## CuAu-I-type AsGa₂Sb
G0W0@r2SCAN (with r2SCAN's spin-orbit coupling added) results
calculated G0W0+SOC direct band gap: 0.51 eV
calculated ΔEg (direct minus fundamental, SOC-corrected G0W0): 0.00 eV

## Cd₂SeTe₂Zn (P3m1)
G0W0@r2SCAN (with r2SCAN's spin-orbit coupling added) results
calculated G0W0+SOC direct band gap: 1.30 eV
calculated ΔEg (direct minus fundamental, SOC-corrected G0W0): 0.00 eV